Calculated properties

Q: What does r2SCAN+rVV10 give for C₂H₃ClCu₂N₄S (#15)?
A: The electric field gradient V_zz at S is -22.0 ×10²¹ V/m², the sulfur electric field gradient (EFG) asymmetry parameter is 0.79, the absolute value of the nuclear quadrupole coupling constant of sulfur is 36.9 MHz, the highest NQR transition frequency for S is 20.3 MHz, the electric field gradient V_zz at Cl is 3.83 ×10²¹ V/m² and the chlorine electric field gradient (EFG) asymmetry parameter is 0.22.

Q: What does r2SCAN with spin–orbit coupling give for holes in K4GeO4 (P-1) (remark: The holes are so heavy that they may hop rather than move in bands, which the calculation assumes)?
A: The Seebeck coefficient S at T = 300 K and doping concentration 1e+18 cm⁻³ is 726 μV K⁻¹, the Seebeck coefficient S at T = 300 K and doping concentration 1e+19 cm⁻³ is 528 μV K⁻¹, the Seebeck coefficient S at T = 300 K and doping concentration 1e+20 cm⁻³ is 331 μV K⁻¹ and the Seebeck coefficient S at T = 300 K and doping concentration 1e+21 cm⁻³ is 148 μV K⁻¹.

Q: What does r2SCAN give for ordered TiTa₀.₅Nb₀.₅ (#216)?
A: The net magnetization is 0.46 μ_B/atom.

Task: estimate the r2SCAN result for an Au₁₁Bi₆ReSb₁₂Te₆(011̄1) slab (#147).
Answer: surface formation energy 0.41 J/m2

Task: estimate the r2SCAN result for In₂NiZr (#63) (remark: metallic, and in good metals electrons carry most of the heat).
Answer: B/G 2.50, longitudinal wave speed c_L 4.63 km/s, transverse sound velocity 2.36 km/s, mean acoustic wave velocity 2.65 km/s, Debye temperature T_D 297 K and lower limit of lattice thermal conductivity 0.74 W/(m K)

Task: estimate the r2SCAN result for Ti2Rh2Cu2InAl (P-4m2).
Answer: average net Bader charge per Ti atom 1.44 e, average net Bader charge per Rh atom -1.78 e, average net Bader charge per Cu atom -0.58 e, average net Bader charge per In atom 0.16 e and average net Bader charge per Al atom 1.69 e

Q: What does r2SCAN give for Al₃C₃V₄Y₂ (#15)?
A: The yttrium 4d density of states at the Fermi energy per eV per yttrium atom is 0.66, the vanadium 3d density of states at the Fermi energy per eV per vanadium atom is 1.30, the aluminum 3p density of states at the Fermi energy per eV per aluminum atom is 0.19 and the carbon 2p density of states at the Fermi energy per eV per carbon atom is 0.073.

Q: What does PBEsol give for a neutral Au vacancy (4-fold site) in Sr2MgAu3Al4 (P-4m2) (30-atom cell, from the pure elements)?
A: The defect formation energy is 2.52 eV.